Compound  Symmetry  Theory  Result
trigonal La3 Sb2 Te1  P$\bar{3}$m1, #164  LDA  cell volume V (Z = 1) 195.2 Å³
wurtzite InSb  -  PET-OMat-S (machine-learned potential)  unit cell volume 146.1 Å³; number of atoms in the cell 4; volume per atom 36.52 Å³
hexagonal Au1 In2 La6  P$\bar{6}$2m, #189  r²SCAN  volume of the unit cell (Z = 1) 294.8 Å³
tetragonal Mg2 Pt1 Si1 Sr1  I4mm, #107  GGA-PBEsol  unit cell volume 217.8 Å³; number of formula units Z 2; volume per atom 21.78 Å³
orthorhombic Ag1 Ca1 Cl4 Cu1  Imma, #74  r²SCAN  unit cell volume (Z = 4) 652.7 Å³; volume per atom 23.31 Å³
NaCu3Os4O12  Im-3  r²SCAN+U  unit cell volume 413.2 Å³; number of formula units Z 2; volume per atom 10.33 Å³
GaAlP2  P3m1  GGA-PBEsol  conventional cell volume (4 atoms) 81.15 Å³
trigonal Al13 Ba7  P$\bar{3}$m1, #164  r²SCAN  unit cell volume 545.6 Å³; number of atoms in the cell 20